{"formula": "PbBaPCl", "sg": "R3m, no. 160", "xc": "optB88-vdW", "volume of the unit cell (hexagonal axes) [Å³]": 389.3, "number of atoms in the cell": 12, "volume per atom [Å³]": 32.45}
{"formula": "TiZrSr₂O₆", "sg": "Fm3̄m, no. 225", "xc": "r²SCAN", "volume of the unit cell [Å³]": 521.2, "number of atoms in the cell": 40}
{"formula": "Ag₅F₄I", "sg": "I4/m, no. 87", "xc": "PET-MAD-S 1.6 (machine-learned potential)", "unit cell volume (20 atoms) [Å³]": 346.6}
{"formula": "In₂Ti₆N", "sg": "P4/mmm, no. 123", "xc": "r²SCAN", "unit cell volume (Z = 1) [Å³]": 145.3}
{"formula": "Zn₃Sr₂O₅", "sg": "Immm, no. 71", "xc": "r²SCAN", "cell volume (Z = 2) [Å³]": 258.3}
{"formula": "Hf₃SnPb₂O₉", "sg": "P4/mmm, no. 123", "xc": "MACE-MPA-0 (machine-learned potential)", "volume of the unit cell [Å³]": 214.9, "number of atoms in the cell": 15}
{"formula": "bismuth indate", "sg": "Pna2₁, no. 33", "xc": "r²SCAN", "cell volume (Z = 4) [Å³]": 283.0}
{"formula": "MoTeO₆", "sg": "R3̄, no. 148", "xc": "r²SCAN+rVV10", "unit cell volume (hexagonal axes) [Å³]": 282.2, "number of atoms in the cell": 24}